First-principles data

When orthorhombic CaMgF₄ in Cmc2₁, #36 is calculated with DFT-r2SCAN, the average QTAIM atomic volume of Ca is 12.2 Å3, the average QTAIM atomic volume of Mg is 4.3 Å3 and the average QTAIM atomic volume of F is 14.3 Å3.

When a (010) slab of monoclinic La₂GaN₃ in C2/c, #15 (2 La termination above 2 N, from the bulk band edges) is calculated with DFT-HSE06, the surface EA is 0.12 eV.

When the (121) surface of VAu4 in I4/m (ending in VAu4 over VAu4) is calculated with DFT-r2SCAN, the vacuum work function is 4.81 eV.

When cubic ZnGa₃ in Pm-3m, #221 is calculated with DFT-r2SCAN, the reflectance (λ = 450 nm) is 93 %, the reflectance (λ = 550 nm) is 93 %, the reflectance (λ = 633 nm) is 94 % and the reflectance (λ = 650 nm) is 93 %.